formula  space group  case  theory  remark  result
La4N2S3  C2/m  electrons  r2SCAN with spin–orbit coupling  -  Seebeck coefficient at 300 K (doping 1e+18 per cm³) -558 μV/K; Seebeck coefficient at 300 K (doping 1e+19 per cm³) -362 μV/K; Seebeck coefficient at 300 K (doping 1e+20 per cm³) -176 μV/K; Seebeck coefficient at 300 K (doping 1e+21 per cm³) -30 μV/K
CsMo3S3  P63/m  holes  HSE06 with spin–orbit coupling  -  Seebeck coefficient at 300 K (doping 1e+18 per cm³) 0 μV/K; Seebeck coefficient at 300 K (doping 1e+19 per cm³) 2 μV/K
AgBi2RhO6  R3  holes  HSE06 with spin–orbit coupling  -  Seebeck coefficient at 300 K (doping 1e+18 per cm³) 693 μV/K; Seebeck coefficient at 300 K (doping 1e+19 per cm³) 495 μV/K; Seebeck coefficient at 300 K (doping 1e+20 per cm³) 299 μV/K; Seebeck coefficient at 300 K (doping 1e+21 per cm³) 122 μV/K
Bi2 Cd1 Sr1  I4/mmm, tetragonal  CB electrons  HSE06 with spin–orbit coupling  -  Seebeck coefficient at 300 K (doping 1e+18 per cm³) -107 μV/K; Seebeck coefficient at 300 K (doping 1e+19 per cm³) -107 μV/K; Seebeck coefficient at 300 K (doping 1e+20 per cm³) -106 μV/K; Seebeck coefficient at 300 K (doping 1e+21 per cm³) -22 μV/K
RbAlO2  Fd-3m  electrons  r2SCAN with spin–orbit coupling  -  Seebeck coefficient at 300 K (doping 1e+18 per cm³) -374 μV/K; Seebeck coefficient at 300 K (doping 1e+19 per cm³) -187 μV/K; Seebeck coefficient at 300 K (doping 1e+20 per cm³) -55 μV/K
Ag2 P2 Si1  I-42d, tetragonal  CB electrons  HSE06 with spin–orbit coupling  -  Seebeck coefficient at 300 K (doping 1e+18 per cm³) -347 μV/K; Seebeck coefficient at 300 K (doping 1e+19 per cm³) -157 μV/K; Seebeck coefficient at 300 K (doping 1e+20 per cm³) -36 μV/K
ordered Mg0.25Zn0.75Te  I-42m, tetragonal  hole carriers  HSE06 with spin–orbit coupling  -  Seebeck coefficient at 300 K (doping 1e+18 per cm³) 474 μV/K; Seebeck coefficient at 300 K (doping 1e+19 per cm³) 279 μV/K; Seebeck coefficient at 300 K (doping 1e+20 per cm³) 112 μV/K; Seebeck coefficient at 300 K (doping 1e+21 per cm³) 31 μV/K
As1 Mg1 Na1  P4/nmm, tetragonal  hole carriers  HSE06 with spin–orbit coupling  -  Seebeck coefficient at 300 K (doping 1e+18 per cm³) 528 μV/K; Seebeck coefficient at 300 K (doping 1e+19 per cm³) 341 μV/K; Seebeck coefficient at 300 K (doping 1e+20 per cm³) 193 μV/K; Seebeck coefficient at 300 K (doping 1e+21 per cm³) 69 μV/K
Bi2 Se6 Sn3  R-3m, rhombohedral  CB electrons  r2SCAN with spin–orbit coupling  The undoped crystal's own electrons and holes change the coefficient by 10 μV/K or more up to 10²⁰ per cm³ at 300 K, up to 10²⁰ at 600 K and up to 10²⁰ at 900 K, and the second set's often at heavier doping and lower temperature too. Those values, of which some even have their sign reversed, hang on the overlap, and on giving electrons and holes the same relaxation time. r2SCAN can close a real gap. HSE06 gives these bands a gap of 0.06 eV  Seebeck coefficient at 300 K (doping 1e+18 per cm³) 102 μV/K; Seebeck coefficient at 300 K (doping 1e+19 per cm³) 64 μV/K; Seebeck coefficient at 300 K (doping 1e+20 per cm³) -86 μV/K
Ge1 Li1 Sm1  P-62m, hexagonal  CB electrons  HSE06  -  Seebeck coefficient at 300 K (doping 1e+19 per cm³) -70 μV/K; Seebeck coefficient at 300 K (doping 1e+20 per cm³) -41 μV/K; Seebeck coefficient at 300 K (doping 1e+21 per cm³) -8 μV/K
Ba1 Nb2 O4  Pbcm, orthorhombic  hole carriers  HSE06 with spin–orbit coupling  -  Seebeck coefficient at 300 K (doping 1e+18 per cm³) 423 μV/K; Seebeck coefficient at 300 K (doping 1e+19 per cm³) 232 μV/K; Seebeck coefficient at 300 K (doping 1e+20 per cm³) 81 μV/K; Seebeck coefficient at 300 K (doping 1e+21 per cm³) 22 μV/K
ordered Sr0.75Ca0.25Te  Cmmm, orthorhombic  CB electrons  HSE06 with spin–orbit coupling  -  Seebeck coefficient at 300 K (doping 1e+18 per cm³) -478 μV/K; Seebeck coefficient at 300 K (doping 1e+19 per cm³) -283 μV/K; Seebeck coefficient at 300 K (doping 1e+20 per cm³) -112 μV/K; Seebeck coefficient at 300 K (doping 1e+21 per cm³) -28 μV/K
Mg3ZnO4  R-3m  holes  r2SCAN with spin–orbit coupling  -  Seebeck coefficient at 300 K (doping 1e+18 per cm³) 700 μV/K; Seebeck coefficient at 300 K (doping 1e+19 per cm³) 502 μV/K; Seebeck coefficient at 300 K (doping 1e+20 per cm³) 305 μV/K; Seebeck coefficient at 300 K (doping 1e+21 per cm³) 118 μV/K
BiCdSe2I  C2/m  holes  r2SCAN with spin–orbit coupling  The undoped crystal's own electrons and holes change the coefficient by 10 μV/K or more up to 10¹⁸ per cm³ at 900 K, and the second set's often at heavier doping and lower temperature too. Those values hang on the gap, and on giving electrons and holes the same relaxation time. r2SCAN usually makes a gap too narrow. HSE06 gives these bands a gap of 1.58 eV  Seebeck coefficient at 300 K (doping 1e+18 per cm³) 565 μV/K; Seebeck coefficient at 300 K (doping 1e+19 per cm³) 374 μV/K; Seebeck coefficient at 300 K (doping 1e+20 per cm³) 222 μV/K; Seebeck coefficient at 300 K (doping 1e+21 per cm³) 105 μV/K
H4 Na2 O7 Te2  P-1, triclinic  CB electrons  r2SCAN with spin–orbit coupling  -  Seebeck coefficient at 300 K (doping 1e+18 per cm³) -660 μV/K; Seebeck coefficient at 300 K (doping 1e+19 per cm³) -462 μV/K; Seebeck coefficient at 300 K (doping 1e+20 per cm³) -266 μV/K; Seebeck coefficient at 300 K (doping 1e+21 per cm³) -92 μV/K
Cu2 Mg3 P4 Zn2  P-3m1, trigonal  hole carriers  r2SCAN with spin–orbit coupling  The undoped crystal's own electrons and holes change the coefficient by 10 μV/K or more up to 10²⁰ per cm³ at 300 K, up to 10²⁰ at 600 K and up to 10²⁰ at 900 K, and the second set's often at heavier doping and lower temperature too. Those values, of which some even have their sign reversed, hang on the overlap, and on giving electrons and holes the same relaxation time. r2SCAN can close a real gap. HSE06 gives these bands a gap of 0.13 eV  Seebeck coefficient at 300 K (doping 1e+18 per cm³) -7 μV/K; Seebeck coefficient at 300 K (doping 1e+19 per cm³) -5 μV/K; Seebeck coefficient at 300 K (doping 1e+20 per cm³) 15 μV/K; Seebeck coefficient at 300 K (doping 1e+21 per cm³) 20 μV/K